{"compound": "Ge₂AsTe₄", "space_group": "#12", "method": "r2SCAN+rVV10", "unscreened plasma frequency along a [eV]": 3.66, "ω_p (E ∥ b) [eV]": 3.31, "c-axis plasma frequency [eV]": 2.98, "maximum plasma frequency over all directions [eV]": 3.69}
{"compound": "Na2Tl3Cd2Te5", "space_group": "C2/m", "method": "r2SCAN+rVV10", "unscreened plasma frequency along a [eV]": 2.06, "ω_p (E ∥ b) [eV]": 2.29, "c-axis plasma frequency [eV]": 0.99, "maximum plasma frequency over all directions [eV]": 2.29}
{"compound": "Au₃Sn", "space_group": "#59", "method": "r2SCAN+rVV10", "unscreened plasma frequency along a [eV]": 6.80, "ω_p (E ∥ b) [eV]": 6.31, "c-axis plasma frequency [eV]": 5.98, "maximum plasma frequency over all directions [eV]": 6.80}